tin(IV) sulfide (SnS2) (Pa-3, no. 205)
functional: SevenNet-0 (machine-learned potential)
volume of the unit cell: 264.4 Å³
number of atoms in the cell: 12

Zr2TiZn (Fm-3m, no. 225)
functional: PBE
volume of the unit cell: 311.7 Å³
number of formula units Z: 4
volume per atom: 19.48 Å³

Th7Rh3 (P6_3mc, no. 186)
functional: r2SCAN
volume of the unit cell (20 atoms): 545.8 Å³

AcAgO2 (R-3m)
functional: r2SCAN
volume of the unit cell (hexagonal axes): 254.6 Å³
number of formula units Z: 3

CsTlSn2Cl6 (P4/mmm, no. 123)
functional: PET-OMat-S (machine-learned potential)
volume of the unit cell: 352.7 Å³
number of formula units Z: 1
volume per atom: 35.27 Å³

MgAl4SnN6 (Cm, no. 8)
functional: PET-OMAD-S (machine-learned potential)
volume of the unit cell (24 atoms): 276.2 Å³
volume per atom: 11.51 Å³

LaGaSi (P-6m2, no. 187)
functional: PET-OMat-S (machine-learned potential)
volume of the unit cell: 67.59 Å³
number of atoms in the cell: 3

distrontium stannate (Sr2SnO4) (P2_1/m, no. 11)
functional: r2SCAN+rVV10
volume of the unit cell: 244.4 Å³
number of formula units Z: 2